Computed values

Within r²SCAN + spin-orbit coupling, conduction-band electrons in Li2MgO4Si (P21/c, #14) is found to have a Seebeck coefficient S at T = 600 K and doping concentration 1e+18 cm⁻³ of -497 uV/K, a Seebeck coefficient S at T = 600 K and doping concentration 1e+19 cm⁻³ of -302 uV/K and a Seebeck coefficient S at T = 600 K and doping concentration 1e+20 cm⁻³ of -127 uV/K.

Conduction-band electrons in As4Hf2NiPd3Zr (Pm, #6) was studied in HSE06 + spin-orbit coupling, where its Seebeck coefficient S at T = 600 K and doping concentration 1e+18 cm⁻³ equals -4 uV/K, its Seebeck coefficient S at T = 600 K and doping concentration 1e+19 cm⁻³ equals -5 uV/K, its Seebeck coefficient S at T = 600 K and doping concentration 1e+20 cm⁻³ equals -9 uV/K and its Seebeck coefficient S at T = 600 K and doping concentration 1e+21 cm⁻³ equals -31 uV/K.

Holes in Ba2NiPtO6 (P-3m1) was studied in HSE06 + spin-orbit coupling, where its Seebeck coefficient S at T = 600 K and doping concentration 1e+18 cm⁻³ equals 786 uV/K, its Seebeck coefficient S at T = 600 K and doping concentration 1e+19 cm⁻³ equals 588 uV/K, its Seebeck coefficient S at T = 600 K and doping concentration 1e+20 cm⁻³ equals 389 uV/K and its Seebeck coefficient S at T = 600 K and doping concentration 1e+21 cm⁻³ equals 189 uV/K.

Within r²SCAN + spin-orbit coupling, electrons in AgIn5S8 (F-43m) (remark: The undoped crystal's own electrons and holes change the coefficient by 10 μV/K or more up to 10¹⁸ per cm³ at 600 K and up to 10¹⁹ at 900 K, and the second set's often at heavier doping and lower temperature too. Those values hang on the gap, and on giving electrons and holes the same relaxation time. r2SCAN usually makes a gap too narrow. HSE06 gives these bands a gap of 0.95 eV) is found to have a Seebeck coefficient S at T = 600 K and doping concentration 1e+18 cm⁻³ of -253 uV/K, a Seebeck coefficient S at T = 600 K and doping concentration 1e+19 cm⁻³ of -146 uV/K and a Seebeck coefficient S at T = 600 K and doping concentration 1e+20 cm⁻³ of -46 uV/K.

Within HSE06 + spin-orbit coupling, conduction-band electrons in Ge2Lu2Mg (P4/mbm, #127) is found to have a Seebeck coefficient S at T = 600 K and doping concentration 1e+18 cm⁻³ of 6 uV/K, a Seebeck coefficient S at T = 600 K and doping concentration 1e+19 cm⁻³ of 6 uV/K, a Seebeck coefficient S at T = 600 K and doping concentration 1e+20 cm⁻³ of 6 uV/K and a Seebeck coefficient S at T = 600 K and doping concentration 1e+21 cm⁻³ of 5 uV/K.

Conduction-band electrons in O5Se2Ti2Y2 (I4/mmm, #139) was studied in r²SCAN + spin-orbit coupling (remark: The undoped crystal's own electrons and holes change the coefficient by 10 μV/K or more up to 10¹⁹ per cm³ at 600 K and up to 10²⁰ at 900 K, and the second set's often at heavier doping and lower temperature too. Those values hang on the gap, and on giving electrons and holes the same relaxation time. r2SCAN usually makes a gap too narrow. HSE06 gives these bands a gap of 1.13 eV), where its Seebeck coefficient S at T = 600 K and doping concentration 1e+18 cm⁻³ equals -127 uV/K, its Seebeck coefficient S at T = 600 K and doping concentration 1e+19 cm⁻³ equals -380 uV/K, its Seebeck coefficient S at T = 600 K and doping concentration 1e+20 cm⁻³ equals -235 uV/K and its Seebeck coefficient S at T = 600 K and doping concentration 1e+21 cm⁻³ equals -61 uV/K.

Conduction-band electrons in B2Ca2GeO7 (P-421m, #113) was studied in HSE06 + spin-orbit coupling, where its Seebeck coefficient S at T = 600 K and doping concentration 1e+18 cm⁻³ equals -515 uV/K, its Seebeck coefficient S at T = 600 K and doping concentration 1e+19 cm⁻³ equals -319 uV/K, its Seebeck coefficient S at T = 600 K and doping concentration 1e+20 cm⁻³ equals -141 uV/K and its Seebeck coefficient S at T = 600 K and doping concentration 1e+21 cm⁻³ equals -44 uV/K.

Holes in CdSeO4·H2O (P21/c) was studied in HSE06 + spin-orbit coupling, where its Seebeck coefficient S at T = 600 K and doping concentration 1e+18 cm⁻³ equals 720 uV/K, its Seebeck coefficient S at T = 600 K and doping concentration 1e+19 cm⁻³ equals 522 uV/K, its Seebeck coefficient S at T = 600 K and doping concentration 1e+20 cm⁻³ equals 325 uV/K and its Seebeck coefficient S at T = 600 K and doping concentration 1e+21 cm⁻³ equals 140 uV/K.

Within HSE06 + spin-orbit coupling, conduction-band electrons in BaF4Sr (I41/amd, #141) is found to have a Seebeck coefficient S at T = 600 K and doping concentration 1e+18 cm⁻³ of -496 uV/K, a Seebeck coefficient S at T = 600 K and doping concentration 1e+19 cm⁻³ of -300 uV/K and a Seebeck coefficient S at T = 600 K and doping concentration 1e+20 cm⁻³ of -126 uV/K.

Conduction-band electrons in K6O7Si2 (P21/c, #14) was studied in r²SCAN + spin-orbit coupling, where its Seebeck coefficient S at T = 600 K and doping concentration 1e+18 cm⁻³ equals -491 uV/K, its Seebeck coefficient S at T = 600 K and doping concentration 1e+19 cm⁻³ equals -296 uV/K and its Seebeck coefficient S at T = 600 K and doping concentration 1e+20 cm⁻³ equals -122 uV/K.

Within r²SCAN + spin-orbit coupling, positive charge carriers (holes) in BaBiNa (P-62m, #189) (remark: The undoped crystal's own electrons and holes change the coefficient by 10 μV/K or more up to 10¹⁸ per cm³ at 600 K and up to 10¹⁹ at 900 K, and the second set's often at heavier doping and lower temperature too. Those values, of which some even have their sign reversed, hang on the gap, and on giving electrons and holes the same relaxation time. r2SCAN usually makes a gap too narrow. HSE06 gives these bands a gap of 0.47 eV) is found to have a Seebeck coefficient S at T = 600 K and doping concentration 1e+18 cm⁻³ of 499 uV/K, a Seebeck coefficient S at T = 600 K and doping concentration 1e+19 cm⁻³ of 320 uV/K, a Seebeck coefficient S at T = 600 K and doping concentration 1e+20 cm⁻³ of 168 uV/K and a Seebeck coefficient S at T = 600 K and doping concentration 1e+21 cm⁻³ of 63 uV/K.

Conduction-band electrons in CaS3Sr2 (P-3m1, #164) was studied in HSE06 + spin-orbit coupling, where its Seebeck coefficient S at T = 600 K and doping concentration 1e+18 cm⁻³ equals -584 uV/K, its Seebeck coefficient S at T = 600 K and doping concentration 1e+19 cm⁻³ equals -387 uV/K, its Seebeck coefficient S at T = 600 K and doping concentration 1e+20 cm⁻³ equals -198 uV/K and its Seebeck coefficient S at T = 600 K and doping concentration 1e+21 cm⁻³ equals -61 uV/K.

Within r²SCAN + spin-orbit coupling, positive charge carriers (holes) in As8Te9 (R-3m, #166) (remark: The undoped crystal's own electrons and holes change the coefficient by 10 μV/K or more up to 10¹⁹ per cm³ at 300 K, up to 10²⁰ at 600 K and up to 10²⁰ at 900 K, and the second set's often at heavier doping and lower temperature too. Those values, of which some even have their sign reversed, hang on the overlap, and on giving electrons and holes the same relaxation time. r2SCAN can close a real gap. HSE06 gives these bands no gap) is found to have a Seebeck coefficient S at T = 600 K and doping concentration 1e+20 cm⁻³ of 67 uV/K and a Seebeck coefficient S at T = 600 K and doping concentration 1e+21 cm⁻³ of 58 uV/K.

Within HSE06 + spin-orbit coupling, conduction-band electrons in BaNiO3-type BaS3Ti is found to have a Seebeck coefficient S at T = 600 K and doping concentration 1e+18 cm⁻³ of -77 uV/K, a Seebeck coefficient S at T = 600 K and doping concentration 1e+19 cm⁻³ of -164 uV/K and a Seebeck coefficient S at T = 600 K and doping concentration 1e+20 cm⁻³ of -108 uV/K.

Within HSE06 + spin-orbit coupling, conduction-band electrons in LaO4Y (Cm, #8) is found to have a Seebeck coefficient S at T = 600 K and doping concentration 1e+18 cm⁻³ of -737 uV/K, a Seebeck coefficient S at T = 600 K and doping concentration 1e+19 cm⁻³ of -539 uV/K, a Seebeck coefficient S at T = 600 K and doping concentration 1e+20 cm⁻³ of -346 uV/K and a Seebeck coefficient S at T = 600 K and doping concentration 1e+21 cm⁻³ of -174 uV/K.

Within HSE06 + spin-orbit coupling, holes in InNbO4 (Pnc2) is found to have a Seebeck coefficient S at T = 600 K and doping concentration 1e+18 cm⁻³ of 757 uV/K, a Seebeck coefficient S at T = 600 K and doping concentration 1e+19 cm⁻³ of 558 uV/K, a Seebeck coefficient S at T = 600 K and doping concentration 1e+20 cm⁻³ of 361 uV/K and a Seebeck coefficient S at T = 600 K and doping concentration 1e+21 cm⁻³ of 174 uV/K.

Holes in ZrGeSe3S (Cmc21) was studied in HSE06 + spin-orbit coupling, where its Seebeck coefficient S at T = 600 K and doping concentration 1e+18 cm⁻³ equals 517 uV/K, its Seebeck coefficient S at T = 600 K and doping concentration 1e+19 cm⁻³ equals 321 uV/K, its Seebeck coefficient S at T = 600 K and doping concentration 1e+20 cm⁻³ equals 144 uV/K and its Seebeck coefficient S at T = 600 K and doping concentration 1e+21 cm⁻³ equals 43 uV/K.

Within HSE06 + spin-orbit coupling, electrons in ZnSe (R3m) is found to have a Seebeck coefficient S at T = 600 K and doping concentration 1e+18 cm⁻³ of -330 uV/K, a Seebeck coefficient S at T = 600 K and doping concentration 1e+19 cm⁻³ of -151 uV/K and a Seebeck coefficient S at T = 600 K and doping concentration 1e+20 cm⁻³ of -45 uV/K.

Positive charge carriers (holes) in BiF7Ge (P21, #4) was studied in HSE06 + spin-orbit coupling, where its Seebeck coefficient S at T = 600 K and doping concentration 1e+18 cm⁻³ equals 627 uV/K, its Seebeck coefficient S at T = 600 K and doping concentration 1e+19 cm⁻³ equals 430 uV/K, its Seebeck coefficient S at T = 600 K and doping concentration 1e+20 cm⁻³ equals 238 uV/K and its Seebeck coefficient S at T = 600 K and doping concentration 1e+21 cm⁻³ equals 89 uV/K.

Holes in InB3O6 (C2) was studied in r²SCAN + spin-orbit coupling, where its Seebeck coefficient S at T = 600 K and doping concentration 1e+18 cm⁻³ equals 731 uV/K, its Seebeck coefficient S at T = 600 K and doping concentration 1e+19 cm⁻³ equals 533 uV/K, its Seebeck coefficient S at T = 600 K and doping concentration 1e+20 cm⁻³ equals 336 uV/K and its Seebeck coefficient S at T = 600 K and doping concentration 1e+21 cm⁻³ equals 153 uV/K.

Holes in AgRhS2 (R-3m) was studied in HSE06 + spin-orbit coupling, where its Seebeck coefficient S at T = 600 K and doping concentration 1e+21 cm⁻³ equals 173 uV/K.

Within HSE06 + spin-orbit coupling, conduction-band electrons in Bi2NiRuZr2 (I-42d, #122) is found to have a Seebeck coefficient S at T = 600 K and doping concentration 1e+18 cm⁻³ of -567 uV/K, a Seebeck coefficient S at T = 600 K and doping concentration 1e+19 cm⁻³ of -386 uV/K, a Seebeck coefficient S at T = 600 K and doping concentration 1e+20 cm⁻³ of -199 uV/K and a Seebeck coefficient S at T = 600 K and doping concentration 1e+21 cm⁻³ of -66 uV/K.

Within HSE06 + spin-orbit coupling, conduction-band electrons in AgNbO7Se2 (Cmcm, #63) is found to have a Seebeck coefficient S at T = 600 K and doping concentration 1e+18 cm⁻³ of -735 uV/K, a Seebeck coefficient S at T = 600 K and doping concentration 1e+19 cm⁻³ of -536 uV/K, a Seebeck coefficient S at T = 600 K and doping concentration 1e+20 cm⁻³ of -339 uV/K and a Seebeck coefficient S at T = 600 K and doping concentration 1e+21 cm⁻³ of -150 uV/K.

Positive charge carriers (holes) in Bi2Ca2Se5 (P-3m1, #164) was studied in r²SCAN + spin-orbit coupling (remark: The undoped crystal's own electrons and holes change the coefficient by 10 μV/K or more up to 10¹⁸ per cm³ at 600 K and up to 10¹⁹ at 900 K, and the second set's often at heavier doping and lower temperature too. Those values, of which some even have their sign reversed, hang on the gap, and on giving electrons and holes the same relaxation time. r2SCAN usually makes a gap too narrow. HSE06 gives these bands a gap of 0.72 eV), where its Seebeck coefficient S at T = 600 K and doping concentration 1e+18 cm⁻³ equals 457 uV/K, its Seebeck coefficient S at T = 600 K and doping concentration 1e+19 cm⁻³ equals 310 uV/K, its Seebeck coefficient S at T = 600 K and doping concentration 1e+20 cm⁻³ equals 130 uV/K and its Seebeck coefficient S at T = 600 K and doping concentration 1e+21 cm⁻³ equals 51 uV/K.

Positive charge carriers (holes) in CRu3Zr (Pm-3m, #221) was studied in r²SCAN + spin-orbit coupling (remark: The undoped crystal's own electrons and holes change the coefficient by 10 μV/K or more up to 10²¹ per cm³ at 300 K, up to 10²¹ at 600 K and up to 10²¹ at 900 K, and the second set's often at heavier doping and lower temperature too. Those values hang on the overlap, and on giving electrons and holes the same relaxation time. r2SCAN can close a real gap. HSE06 gives these bands no gap), where its Seebeck coefficient S at T = 600 K and doping concentration 1e+18 cm⁻³ equals 1 uV/K, its Seebeck coefficient S at T = 600 K and doping concentration 1e+19 cm⁻³ equals 1 uV/K, its Seebeck coefficient S at T = 600 K and doping concentration 1e+20 cm⁻³ equals 1 uV/K and its Seebeck coefficient S at T = 600 K and doping concentration 1e+21 cm⁻³ equals 1 uV/K.

Within r²SCAN + spin-orbit coupling, conduction-band electrons in Cd2HgSeTe2 (Cmc21, #36) (remark: The undoped crystal's own electrons and holes change the coefficient by 10 μV/K or more up to 10¹⁸ per cm³ at 900 K, and the second set's often at heavier doping and lower temperature too. Those values hang on the gap, and on giving electrons and holes the same relaxation time. r2SCAN usually makes a gap too narrow. HSE06 gives these bands a gap of 0.78 eV) is found to have a Seebeck coefficient S at T = 600 K and doping concentration 1e+18 cm⁻³ of -232 uV/K and a Seebeck coefficient S at T = 600 K and doping concentration 1e+19 cm⁻³ of -94 uV/K.

Conduction-band electrons in Ag2Mo3O16Te3 (C2, #5) was studied in HSE06 + spin-orbit coupling, where its Seebeck coefficient S at T = 600 K and doping concentration 1e+18 cm⁻³ equals -678 uV/K, its Seebeck coefficient S at T = 600 K and doping concentration 1e+19 cm⁻³ equals -480 uV/K, its Seebeck coefficient S at T = 600 K and doping concentration 1e+20 cm⁻³ equals -283 uV/K and its Seebeck coefficient S at T = 600 K and doping concentration 1e+21 cm⁻³ equals -96 uV/K.

Within r²SCAN + spin-orbit coupling, holes in TlErS2 (R-3m) is found to have a Seebeck coefficient S at T = 600 K and doping concentration 1e+18 cm⁻³ of 470 uV/K, a Seebeck coefficient S at T = 600 K and doping concentration 1e+19 cm⁻³ of 276 uV/K and a Seebeck coefficient S at T = 600 K and doping concentration 1e+20 cm⁻³ of 111 uV/K.

Within r²SCAN + spin-orbit coupling, positive charge carriers (holes) in BaO7U2 (I41/amd, #141) (remark: The holes are so heavy that they may hop rather than move in bands, which the calculation assumes) is found to have a Seebeck coefficient S at T = 600 K and doping concentration 1e+18 cm⁻³ of 828 uV/K, a Seebeck coefficient S at T = 600 K and doping concentration 1e+19 cm⁻³ of 630 uV/K, a Seebeck coefficient S at T = 600 K and doping concentration 1e+20 cm⁻³ of 431 uV/K and a Seebeck coefficient S at T = 600 K and doping concentration 1e+21 cm⁻³ of 232 uV/K.

Within HSE06 + spin-orbit coupling, conduction-band electrons in O33Ta12W (C2, #5) is found to have a Seebeck coefficient S at T = 600 K and doping concentration 1e+18 cm⁻³ of -559 uV/K, a Seebeck coefficient S at T = 600 K and doping concentration 1e+19 cm⁻³ of -362 uV/K, a Seebeck coefficient S at T = 600 K and doping concentration 1e+20 cm⁻³ of -173 uV/K and a Seebeck coefficient S at T = 600 K and doping concentration 1e+21 cm⁻³ of -46 uV/K.

Within HSE06 + spin-orbit coupling, holes in Ba3SiO5 (P-43m) is found to have a Seebeck coefficient S at T = 600 K and doping concentration 1e+18 cm⁻³ of 825 uV/K, a Seebeck coefficient S at T = 600 K and doping concentration 1e+19 cm⁻³ of 626 uV/K, a Seebeck coefficient S at T = 600 K and doping concentration 1e+20 cm⁻³ of 428 uV/K and a Seebeck coefficient S at T = 600 K and doping concentration 1e+21 cm⁻³ of 228 uV/K.

Positive charge carriers (holes) in S2Sn (R-3m, #166) was studied in r²SCAN + spin-orbit coupling, where its Seebeck coefficient S at T = 600 K and doping concentration 1e+18 cm⁻³ equals 776 uV/K, its Seebeck coefficient S at T = 600 K and doping concentration 1e+19 cm⁻³ equals 577 uV/K, its Seebeck coefficient S at T = 600 K and doping concentration 1e+20 cm⁻³ equals 380 uV/K and its Seebeck coefficient S at T = 600 K and doping concentration 1e+21 cm⁻³ equals 188 uV/K.